Simulation summary

O<sub>7</sub>Sb<sub>2</sub>Sr<sub>2</sub> [Imma], neutral antimony vacancy (site 1 of 2), 44-atom cell by GAM => total spin magnetic moment of the cell 5 μ_B, largest single-site spin moment (m<sub>max</sub>) 0.811 μ_B
Rb2PtTe2 [C2/m], Bi substituting for Pt, 1 in 7 by optB88-vdW => total spin magnetic moment of the cell 0.979 μ_B, largest single-site spin moment (m<sub>max</sub>) 0.364 μ_B